Rh$_{2}$Sc$_{5}$ in Ibam by r2SCAN => magnetic polarization J 0.044 T, spin polarization ratio at the Fermi level 14 %
Mn$_{2}$NiO$_{6}$Tl$_{2}$ in R-3 by r2SCAN+U+rVV10 => magnetic polarization J 0.29 T
Ce$_{2}$Cs$_{3}$S$_{6}$Sc in C2/m by r2SCAN+rVV10 => magnetic polarization J 0.066 T
Cs2MnI6 in Fm-3m by r2SCAN+U+rVV10 => magnetic polarization J 0.098 T, spin polarization ratio at the Fermi level 58 %
Ba$_{2}$CuN$_{2}$ in I4/mmm by r2SCAN => magnetic polarization J 0.11 T, spin polarization ratio at the Fermi level -100 %
Cr$_{2}$Li$_{3}$PaTe$_{6}$ in C2/m by r2SCAN+rVV10 => magnetic polarization J 0.31 T, spin polarization ratio at the Fermi level 100 %
Al$_{2}$Am$_{6}$S$_{14}$Si in P3 by r2SCAN => magnetic polarization J 0.83 T
I$_{6}$In$_{2}$PuTl in R3 by r2SCAN+U => magnetic polarization J 0.12 T